Calculations on Ag2GaBSe4 [No. 82] with r2SCAN+rVV10 yield a magnetic moment of 0.00 μB per formula unit. Calculations on MnAl3 [No. 69] with optB86b-vdW (remark: another spin order may be lower) yield a magnetic moment of 1.74 μB per formula unit. With DFT-r2SCAN, we obtain for Co2FeO6 [C2/m] (remark: the magnetic order is undecided) a magnetic moment of 0.00 μB per formula unit. Calculations on RbBr5 [P63/mmc] with r2SCAN+rVV10 yield a magnetic moment of 0.00 μB per formula unit. With vdW-DF-C09, we obtain for Bi2FeAlO6 [No. 25] (remark: not the ground state) a magnetic moment of 4.99 μB per formula unit. Calculations on Ir2Ni [No. 164] with PBEsol+SOC yield a magnetic moment of 0.09 μB per formula unit. Calculations on Fe5GeB2 [No. 140] with DFT-r2SCAN yield a magnetic moment of 11.66 μB per formula unit. With DFT-r2SCAN, we obtain for Th7UCo4Si10 [No. 38] (remark: the magnetic order is undecided) a magnetic moment of 1.47 μB per formula unit. Calculations on Pt5Cu6 [No. 1] with DFT-r2SCAN yield a magnetic moment of 0.00 μB per formula unit. With DFT-r2SCAN, we obtain for AgBi3O4Cl2 [No. 38] a magnetic moment of 0.00 μB per formula unit. With DFT-PBE, we obtain for HfVS4 [No. 164] (remark: another spin order may be lower) a magnetic moment of 1.02 μB per formula unit. With DFT-r2SCAN, we obtain for molysite (FeCl3) [R-3] a magnetic moment of 0.00 μB per formula unit. Calculations on Y2Te5 [P4/nmm] with DFT-r2SCAN yield a magnetic moment of 0.00 μB per formula unit. Calculations on Ca3In2Ge3O12 [Ia-3d] with DFT-HSE06 yield a magnetic moment of 0.00 μB per formula unit. With DFT-r2SCAN, we obtain for LiNb2O5 [No. 63] a magnetic moment of 0.00 μB per formula unit. Calculations on La2ZrZn9 [No. 160] with DFT-r2SCAN (remark: the magnetic order is undecided) yield a magnetic moment of 0.00 μB per formula unit. Calculations on CaRh6SiSb3 [No. 187] with DFT-r2SCAN yield a magnetic moment of 0.00 μB per formula unit. Calculations on chromium germanium carbide MAX phase with r2SCAN0 (remark: in its own antiferromagnetic order) yield a magnetic moment of 0.00 μB per formula unit. Calculations on Mg4Ti2O3N3 [No. 164] with DFT-PBEsol yield a magnetic moment of 0.00 μB per formula unit. With DFT-r2SCAN, we obtain for BaCuSi2BS7 [No. 144] a magnetic moment of 0.00 μB per formula unit. With r2SCAN+U, we obtain for La2NpO6 [No. 12] a magnetic moment of 1.00 μB per formula unit. Calculations on MgCdInAsSe2 [No. 156] with DFT-r2SCAN yield a magnetic moment of 0.00 μB per formula unit. With DFT-r2SCAN, we obtain for C15 LaPt2 [No. 227] a magnetic moment of 0.00 μB per formula unit. With DFT-r2SCAN, we obtain for EuIr2As2 [No. 129] a magnetic moment of 0.00 μB per formula unit. Calculations on L21 Ru2FeSn with DFT-PBE yield a magnetic moment of 4.15 μB per formula unit. With HSE06+D3, we obtain for Zn2TaN3 [No. 164] a magnetic moment of 0.00 μB per formula unit. Calculations on SrCaFeSnO6 [No. 216] with LDA (VWN) yield a magnetic moment of 3.32 μB per formula unit. Calculations on Nb3Fe3Si2 [No. 166] with DFT-r2SCAN yield a magnetic moment of 6.68 μB per formula unit. Calculations on Mg2CoAs2O8 [No. 2] with MN12-SX (remark: another spin order may be lower) yield a magnetic moment of 3.00 μB per formula unit. Calculations on Ca3MgMnO6 [No. 167] with r2SCAN+U yield a magnetic moment of 0.00 μB per formula unit. With r2SCAN+rVV10, we obtain for HfOBr2 [No. 44] a magnetic moment of 0.00 μB per formula unit. Calculations on NiCoIn [No. 156] with LAK (remark: another spin order may be lower) yield a magnetic moment of 2.06 μB per formula unit.